Simulation summary

r²SCAN with HSE06 band edges predicts that an interstitial Li atom in alpha-gallium(III) phosphate (space group P3121, trigonal) (remark: further charges may be stable) has an emission width at 300 K (hole capture at charge 0) of 0.97 eV.
r²SCAN with HSE06 band edges predicts that a Sm atom occupying a Cu lattice site in 2H delafossite copper(I) aluminate has an emission width at 300 K (hole capture at charge +1) of 0.43 eV.
r²SCAN with HSE06 band edges gives a vacant W site in sanmartinite (zinc tungsten oxide) (remark: further charges may be stable) an emission width at 300 K (hole capture at charge -2) of 0.56 eV.
r²SCAN with HSE06 band edges predicts that an Al atom occupying a Ge lattice site in monoclinic BaGa2Ge2O8 (space group P21/c, monoclinic) (site multiplicity 4, Wyckoff letter e, coordinates 0.06 0.08 0.74) (remark: further charges may be stable) has an emission width at 300 K (electron capture at charge 0) of 0.71 eV.
r²SCAN with HSE06 band edges predicts that a Li atom occupying a Mg lattice site in thortveitite-type dimagnesium diphosphate (remark: further charges may be stable) has an emission width at 300 K (electron capture at charge 0) of 0.92 eV.
DD-RSH-CAM gives an interstitial Cu atom in sapphire (aluminium oxide) (remark: further charges may be stable) an emission width at 300 K (electron capture at charge +2) of 0.93 eV.
HSE06 gives a W atom occupying a C lattice site in 4H-carborundum (2b site (1/3, 2/3, 0.44)) (remark: further charges may be stable) an emission width at 300 K (hole capture at charge 0) of 0.35 eV.
r²SCAN with HSE06 band edges predicts that a La self-interstitial in triclinic Ba4La3F17 (space group P1, triclinic) has an emission width at 300 K (hole capture at charge +2) of 0.70 eV.
r²SCAN with HSE06 band edges predicts that Sb on Sn's site in Cu2BeSnS4 (space group I-42m) has an emission width at 300 K (electron capture at charge +1) of 0.28 eV.
r²SCAN with HSE06 band edges predicts that a S atom occupying an O lattice site in monoclinic TeSeO4 (space group Cc, monoclinic) (Wyckoff position 4a (0.5, 0.25, 0.82)) (remark: further charges may be stable) has an emission width at 300 K (hole capture at charge -2) of 0.57 eV.
r²SCAN with HSE06 band edges gives a vacant Se site in monoclinic Cu3GaAl2Se6 (space group C2, monoclinic) (Wyckoff site 4c, atomic coordinates 0.08, 0.12, 0.17) an emission width at 300 K (hole capture at charge -1) of 0.22 eV.
r²SCAN+rVV10 with HSE06 band edges predicts that a Ba atom occupying a K lattice site in monoclinic C12H16CaK2N12O16 (space group C2/m, monoclinic) (remark: further charges may be stable) has an emission width at 300 K (hole capture at charge 0) of 1.13 eV.
r²SCAN with HSE06 band edges predicts that a vacant Y site in cubic SrY2O4 (strontium yttrate) (space group Fd-3m, cubic) has an emission width at 300 K (electron capture at charge -2) of 0.62 eV.
r²SCAN with HSE06 band edges gives a vacant O site in tetragonal Zr3SiO8 (space group I-42m, tetragonal) (Wyckoff position 8i (0.2, 0.2, 0.42)) an emission width at 300 K (hole capture at charge 0) of 0.78 eV.
r²SCAN with HSE06 band edges predicts that a La atom occupying a Ti lattice site in cubic strontium titanium oxide (space group Pm-3m, cubic) (remark: The perfect crystal gains by a distortion that a defect or a carrier set off in another calculation, so it is probably unstable at 0 K, and these numbers are for the undistorted form) has an emission width at 300 K (electron capture at charge 0) of 0.75 eV.
r²SCAN with HSE06 band edges gives a vacant Sr site in monoclinic Sr2Hf3O8 (space group C2/m, monoclinic) an emission width at 300 K (electron capture at charge -1) of 0.74 eV.
r²SCAN with HSE06 band edges gives a Zr atom occupying a La lattice site in tetragonal La4Si2O7S3 (space group I41/amd, tetragonal) (Wyck. 16h, x/a = 0, y/b = 0.01, z/c = 0.34) (remark: further charges may be stable) an emission width at 300 K (hole capture at charge 0) of 0.56 eV.
r²SCAN with HSE06 band edges gives a N atom occupying an O lattice site in rhombohedral ordered LiTa0.125Nb0.875O3 (space group R3, rhombohedral) (Wyckoff 9b, (x, y, z) = (0.15, 0.67, 0.72)) an emission width at 300 K (electron capture at charge 0) of 0.72 eV.
r²SCAN with HSE06 band edges predicts that an O atom occupying a N lattice site in β-trisilicon tetranitride (2c site (1/3, 2/3, 0.25)) has an emission width at 300 K (hole capture at charge -1) of 0.70 eV.
r²SCAN with HSE06 band edges gives a vacant Al site in tetragonal Ti2Ni2AlBi (space group I-42d, tetragonal) an emission width at 300 K (electron capture at charge +2) of 0.17 eV.
r²SCAN with HSE06 band edges gives Cl on O's site in MgSeO3 (space group Pnma) (site 8d at 0.18 0.08 0.36) an emission width at 300 K (hole capture at charge 0) of 0.65 eV.
r²SCAN with HSE06 band edges predicts that a Si atom occupying a vanadium lattice site in monoclinic TaVO5 (space group P21/c, monoclinic) (site multiplicity 4, Wyckoff letter e, coordinates 0.15 0.74 0.56) (remark: further charges may be stable) has an emission width at 300 K (electron capture at charge 0) of 0.77 eV.
r²SCAN+rVV10 with HSE06 band edges predicts that an As atom occupying a S lattice site in monoclinic ZrS3 (zirconium trisulphide) (space group P21/m, monoclinic) (site multiplicity 2, Wyckoff letter e, coordinates 0.03 0.25 0.83) has an emission width at 300 K (hole capture at charge -1) of 0.29 eV.
HSE06 predicts that a Pd atom occupying a Sn lattice site in rutile tin(IV) oxide (space group P42/mnm, tetragonal) (remark: further charges may be stable) has an emission width at 300 K (electron capture at charge +1) of 0.61 eV.